DFT results

crystal; space group; case; theory; remark; magnetic moment [μB/atom]; lab value
PdNiF6; R-3; +2.25% shear strain between [0001] and [11-20]; LDA+U+SOC; -; 0.25; unstrained PdNiF6 (LiSbF6 type, R-3): saturation moment per atom 0.177 μB (4.2 K, magnetization vs 1/H)
titanium cadmium aluminum antimonide (TiCdAl38Sb40); R3m; -; r2SCAN+rVV10; the magnetic order is undecided; 0.01; -
Cr3Au5 intermetallic; Cmmm; at a pressure of 4 GPa; PBEsol; not the ground state; 1.47; -
NiRh2Cu6; P-1; -; r2SCAN; -; 0.00; -
gold gallium telluride (AuGaTe2); Pmc21; -; HSE06; -; 0.00; -
K3 O8 P2 Sc1; P-3m1; -; r2SCAN+rVV10; -; 0.00; -
Cs2KFeF6; Fm-3m; -; r2SCAN+U; the magnetic order is undecided; 0.50; -
Mn3Sn intermetallic; P63/mmc; -; r2SCAN0; in its own antiferromagnetic order; 0.00; -